Simulation summary

| Compound | Space group | Case | Theory | Result | experimental value |
|---|---|---|---|---|---|
| Sn3Si5 | P-4m2 | on the lattice of Ge3Si5 | DFT-r2SCAN | N(E) within ~0.2 eV of EF 0.023 states/eV per atom | - |
| Li3Ag | Pm-3m | - | DFT-PBE | calculated VBM–CBM gap 0.00 eV | - |
| hexagonal niobium(IV) selenide (NbSe2) | P63/mmc | nanosheet, thickness of 4 layers | PBE+D3(BJ) | cleavage energy 0.67 J m-2 | - |
| monoclinic Cl6I3Sb | C2 | - | r²SCAN+D4 | average volume per atom 35.6 Å³ per atom | - |
| cubic zinc monoselenide | - | - | GLLB-SC | calculated VBM–CBM gap 2.35 eV | band gap 2.7 eV (p-type) |
| cubic AuInLi2 | F-43m | - | DFT-PBEsol | electrical resistivity of a square nanowire 8 nm wide at 300 K 20.9 μΩ-cm | - |
| monoclinic I5La4P | C2/m | - | r²SCAN+rVV10 | average volume per atom 37.0 Å³ per atom | - |
| rhombohedral yttrium monochloride (YCl) | R-3m | nanosheet, 1L | r²SCAN+D3(BJ) | cleavage energy 0.22 J m-2 | - |